With hybrid DFT (HSE06), we obtain for BaScO3 (space group Pm-3m) a calculated bandgap Eg for a single spin orientation of 6.63 eV.
Calculations on KHg2F7 (space group Cmmm) with hybrid DFT (HSE06) yield a calculated bandgap Eg for a single spin orientation of 4.47 eV.
With hybrid DFT (HSE06), we obtain for PuBrCl (space group P3m1) a calculated bandgap Eg for a single spin orientation of 5.18 eV.
With hybrid DFT (HSE06), we obtain for RbRa4O5 (space group C2/m) a calculated bandgap Eg for a single spin orientation of 3.95 eV.
Calculations on UScPo3 (space group Cmcm) with hybrid DFT (HSE06) yield a calculated bandgap Eg for a single spin orientation of 0.28 eV.
Calculations on Sr2ZnNbO6 (space group P21/c) with hybrid DFT (HSE06) yield a calculated bandgap Eg for a single spin orientation of 5.48 eV.
Calculations on Ag6TaF12 (space group R-3) with hybrid DFT (HSE06) yield a calculated bandgap Eg for a single spin orientation of 3.27 eV.
With hybrid DFT (HSE06), we obtain for Cu2AsF6 (space group C2/c) a calculated bandgap Eg for a single spin orientation of 4.95 eV.
Calculations on YCm5N6 (space group C2/m) with hybrid DFT (HSE06) yield a calculated bandgap Eg for a single spin orientation of 2.16 eV.
With hybrid DFT (HSE06), we obtain for LiCaCd2F8 (space group Pmmm) a calculated bandgap Eg for a single spin orientation of 6.73 eV.
Calculations on CaFeO3 (space group Pnma) with hybrid DFT (HSE06) yield a calculated bandgap Eg for a single spin orientation of 2.51 eV.
Calculations on Ag2VF8 (space group C2/m) with hybrid DFT (HSE06) yield a calculated bandgap Eg for a single spin orientation of 2.08 eV.
Calculations on Sr3La2CoFe4O15 (space group R-3m) with hybrid DFT (HSE06) yield a calculated bandgap Eg for a single spin orientation of 2.37 eV.
With hybrid DFT (HSE06), we obtain for CuMnCrS4 (space group Imma) a calculated bandgap Eg for a single spin orientation of 1.42 eV.
Calculations on MnRhSbO6 (space group P-31c) with hybrid DFT (HSE06) yield a calculated bandgap Eg for a single spin orientation of 3.50 eV.
With hybrid DFT (HSE06), we obtain for NaTl3Mn2Br9 (space group P-3m1) a calculated bandgap Eg for a single spin orientation of 4.38 eV.